We ran HSE06+D3 on HgCd$_{4}$S$_{5}$ [#160] and found that its volume of the unit cell (hexagonal axes) is 737.4 Å³ and its number of atoms in the cell is 30.
When NiBe3O [P-4m2] is calculated with r2SCAN, the unit cell volume (10 atoms) is 81.90 Å³.
When SnGe$_{3}$O$_{8}$ [#12] is calculated with rigid-ion Morse (force field), the unit cell volume is 240.0 Å³ and the number of atoms in the cell is 24.
We ran LDA on CaMg [#221] and found that its unit cell volume is 57.46 Å³ and its number of atoms in the cell is 2.
We ran r2SCAN on Ba3ZnIrO6 [C2/c, #15] and found that its volume of the conventional unit cell is 683.8 Å³ and its number of atoms in the cell is 44.
We ran r2SCAN on LaY$_{5}$Sb$_{6}$ [#12] and found that its volume of the conventional unit cell is 740.2 Å³ and its number of atoms in the cell is 24.
When Nb$_{2}$O$_{5}$ [#25] is calculated with PBEsol, the cell volume V is 172.2 Å³, the number of atoms in the cell is 14 and the volume per atom is 12.30 Å³.
We ran rev-vdW-DF2 on Ba$_{2}$Pt [#136] and found that its volume of the unit cell (6 atoms) is 255.2 Å³.
We ran PBEsol on TaO$_{2}$ [#88] and found that its conventional cell volume is 1111 Å³ and its number of atoms in the cell is 96.
When rutile IrO$_{2}$ is calculated with r2SCAN+rVV10, the volume of the unit cell is 63.18 Å³ and the number of formula units Z is 2.
When CsKAg2ZrS4 [P2] is calculated with SCAN+rVV10, the conventional cell volume (Z = 1) is 246.4 Å³.
When Cr2B9P13 [P3m1] is calculated with r2SCAN, the unit cell volume is 297.1 Å³ and the number of atoms in the cell is 24.
When AuSbAs [#156] is calculated with r2SCAN+D4, the volume of the conventional unit cell is 65.14 Å³, the number of formula units Z is 1 and the volume per atom is 21.71 Å³.
When Pd$_{2}$AuCu$_{2}$ [#63] is calculated with vdW-DF3-opt2, the unit cell volume is 281.5 Å³ and the number of formula units Z is 4.
We ran HSE06 on Ba3Al2Bi4 [C2/c] and found that its unit cell volume is 1380 Å³, its number of formula units Z is 4 and its volume per atom is 38.32 Å³.
When TiNi$_{2}$Al$_{5}$ [#139] is calculated with EAM (force field) (remark: doubtful: it relaxed to a cell whose proportions differ from the given one's by over 8%), the cell volume (16 atoms) is 249.3 Å³.
When La$_{3}$O$_{4}$Br [#123] is calculated with PBEsol, the volume of the unit cell is 155.0 Å³ and the number of atoms in the cell is 8.
When Ga$_{4}$AlAs$_{5}$ [#44] is calculated with PET-OMat-S (machine-learned potential), the conventional cell volume (20 atoms) is 475.2 Å³ and the volume per atom is 23.76 Å³.
We ran MACE-MPA-0 (machine-learned potential) on L10 VRh and found that its unit cell volume (Z = 1) is 27.38 Å³.
We ran PBEsol on Mg$_{2}$Cd$_{2}$S$_{2}$SeTe [#38] and found that its unit-cell volume is 429.2 Å³, its number of atoms in the cell is 16 and its volume per atom is 26.83 Å³.
When Zr$_{3}$S$_{2}$Te$_{4}$ [#146] is calculated with r2SCAN+D3(BJ), the unit cell volume (hexagonal axes) is 772.7 Å³, the number of atoms in the cell is 27 and the volume per atom is 28.62 Å³.
When Ta3Cu2AuZn6 [Cmmm] is calculated with r2SCAN+rVV10, the cell volume is 347.9 Å³ and the number of formula units Z is 2.
When In$_{3}$Ga$_{3}$N$_{4}$As$_{2}$ [#156] is calculated with r2SCAN, the unit cell volume (12 atoms) is 202.8 Å³.
When Li$_{2}$HfMoO$_{4}$ [#187] is calculated with PBE, the cell volume is 80.04 Å³, the number of atoms in the cell is 8 and the volume per atom is 10.00 Å³.